Simulation summary

At the r²SCAN level, VNa6O5Br (F-43m, no. 216) shows a formation energy of -2.04 eV per atom.
At the mBJ level, cristobalite-type BPO4 (at 3 gigapascals) shows a computed smallest direct gap of 10.52 eV.
At the PBE0@PBE level, AlIn2As3 (I-4m2, no. 119) shows a computed band gap of 1.59 eV.
According to r²SCAN, K2Se2 (Cmce, no. 64) (temperature: 600, doping: 21) has a conductivity mass with 10²¹ electrons per cm³ at 600 K of 2.55 mₑ, a complexity factor with 10²¹ electrons per cm³ at 600 K of 1.1, a peak power factor with electrons at 600 K for 10 fs along the best axis of 39.1 μW/(cm K²), a conductivity mass with 10²¹ holes per cm³ at 600 K of 3.50 mₑ, a complexity factor with 10²¹ holes per cm³ at 600 K of 0.7 and a peak power factor with holes at 600 K for 10 fs along the best axis of 20.7 μW/(cm K²).
At the r2SCAN+rVV10 level, MoTl2O4 (P-1, no. 2) shows a formation energy of -1.67 eV per atom.
According to PBEsol, MgCdS2 (P3m1, no. 156) has an elastic constant C13 of 44.74 GPa, an elastic constant C33 of 89.25 GPa, an elastic constant C44 of 15.20 GPa, a Poisson's ratio (Hill average) of 0.371, a longitudinal speed of sound in a polycrystal of 4.838 km/s and a transverse speed of sound in a polycrystal of 2.192 km/s.
At the mBJ level, Y2TaNbO8 (C2) shows a hole mass (harmonic mean over directions) of 2.207 m_e.
At the r2SCAN+rVV10 level, K2Rb2I (P-3m1, no. 164) shows a highest plasma frequency of any direction of 3.44 eV and a ratio of the middle to the lowest plasma frequency of 8.0.
According to r2SCAN, GaSb with Be impurities at 10^20.1 cm⁻³, grown at 700 °C under conditions corresponding to 1 on a scale from anion-poor (0) to anion-rich (1) has a log10 of the holes per cm³ of 20.10, an acceptor level of 0.00997 eV, a log10 of the solubility per cm³ of 20.65 and a supersaturation of -0.379 eV.
According to LDA, Ir3Ni (P4/mmm, no. 123) has a lowest optical phonon at the zone centre (negative if imaginary) of 109.6 cm⁻¹.
According to r2SCAN+rVV10, MnRhBi2 (P-3m1) has a volume of 22.3 Å³ per atom.
At the PBEsol level, Ba2InNbO6 (Fm-3m) (remark: without LO-TO splitting) shows a highest zone-center phonon of 795 cm⁻¹.
According to r²SCAN, 1T-VS2 has a density of 3.45 g/cm³, an energy above competing phases of 31 meV/atom, a cohesive energy of 4.54 eV/atom and a states at Fermi level of 0.13 per eV per atom.
According to r2SCAN+rVV10, TlAs (C2/m, no. 12) has a formation energy of 0.00 eV per atom.
At the PBEsol level, FeSO4 (Cmcm, no. 63) shows a density of 3.79 g/cm³ and a states at Fermi level of 0.56 per eV per atom. In experiments on it, the density is 3.65 g/cm³ (α, CrVO4 type, powder, X-ray density).
According to r²SCAN, a sheet of WRe2S3Se3 has a computed band gap of 0.39 eV.
At the PBEsol level, Hg2Li5As3Se12 (I-4, no. 82) shows a density of 5.04 g/cm³.
According to r²SCAN, a (01-11)-oriented surface of Al2MgGe2 (P-3m1, no. 164) has a surface energy of 0.64 J/m².
At the r2SCAN+rVV10 level, the (112) surface of Ba5Ge3H (I4/mcm) shows a surface energy of 0.56 J/m².
According to MS2, BiMgTl (P4/nmm, no. 129) has a formation energy of -0.15 eV per atom.
According to r²SCAN, W2Ta (I4/mmm, no. 139) has a volume of 16.5 Å³ per atom.
According to r2SCAN+U, Ruddlesden-Popper Mn3Ca4O10 has a magnetic moment of 0.00 μB per atom.
At the r²SCAN level, ZnPtSi (Pnma, no. 62) shows a density of 10.84 g/cm³, a cohesive energy of 4.24 eV/atom and a states at Fermi level of 0.331 per eV per atom.
According to PBEsol, NiCoW2 (Pmmm, no. 47) has a lowest optical phonon at the zone centre (negative if imaginary) of 85.32 cm⁻¹, an electron-phonon coupling constant λ of 0.294 and an electrons' mean free path at 300 K of 9.222 nm.
According to r2SCAN+rVV10, PtI3Cl (Pc) has a volume of 32.4 Å³ per atom.
At the r²SCAN level, Be4Ni3Fe (P4/mmm, no. 123) shows a largest atomic moment of 2.36 μB, a magnetisation of 0.36 T, a size of the spin polarisation at Fermi level of 11 % and a lead of parallel spins over the best other order of 5.7 meV per magnetic atom.
At the r2SCAN+U level, V2UO6 (P-1, no. 2) shows a largest atomic moment of 1.10 μB and a magnetisation of 0.45 T.
According to DD-RSH-CAM with spin-orbit coupling, Sn3TeSe5 (P31m, no. 157) has a computed band gap of 0.94 eV.
According to PBEsol, HgZnSe2 (R3m) has a volume of 25.6 Å³ per atom.
At the LDA level, GaIn3Se2S2 (P3m1, no. 156) shows an electron effective mass of 0.11 electron masses.
According to PBEsol, zinc-blende AlP (-2% uniaxial strain parallel to [001]) has a computed band gap of 1.27 eV. As measured, unstrained AlP (F-43m) has a band gap of 2.45 eV (300 K, indirect).
At the anisotropic Eliashberg theory in PBEsol level, Tl2LuLi (Fm-3m, no. 225) shows a superconducting temperature by anisotropic Eliashberg theory of 0.0 K.